DFT results

Compound; Symmetry; Method; Resistivity at 300 K (a) [μΩ cm]; Resistivity at 300 K (c) [μΩ cm]
Cu3FeS4; I-42m; PBEsol; 61; 56
La3As2Te; P-3m1; PBEsol+SOC; 20; 44